Computed values

a-Al-Hf-Si-O-N (cation ratio Al:Hf:Si = 76:17:7, N/(N+O) = 0.08) / r2SCAN+rVV10 (remark: a learned potential made the glass) / mass per unit volume: 4.56 g/cm³